First-principles data

wurtzite gallium monophosphide (P6$_3$mc, No. 186) / RPBE / unit cell volume 86.91 Å³ / number of formula units Z 2
Ag$_2$RbBr$_2$Cl (P2$_1$/m, No. 11) / r²SCAN+rVV10 / unit-cell volume (12 atoms) 346.1 Å³ / volume per atom 28.84 Å³
SnB (R3m, No. 160) / r²SCAN / unit cell volume (hexagonal axes) 203.0 Å³ / number of formula units Z 6 / volume per atom 16.91 Å³
Al$_2$GaInP$_4$ (Pm, No. 6) / PET-OMat-S (machine-learned potential) / volume of the unit cell 354.0 Å³ / number of atoms in the cell 16 / volume per atom 22.13 Å³
Mg$_2$I$_2$O$_9$ (P1, No. 1) / r²SCAN / unit cell volume 144.8 Å³ / number of formula units Z 1
ThCu$_2$Li$_2$S$_4$ (R$\bar{3}$m, No. 166) / r²SCAN / cell volume (hexagonal axes) 518.4 Å³ / number of atoms in the cell 27
SnScCuSeS$_2$ (Cmcm, No. 63) / r²SCAN / unit cell volume (24 atoms) 494.6 Å³ / volume per atom 20.61 Å³
SrZrAs2O8 (C2/m) / MACE-MPA-0 (machine-learned potential) / conventional cell volume 381.1 Å³ / number of formula units Z 2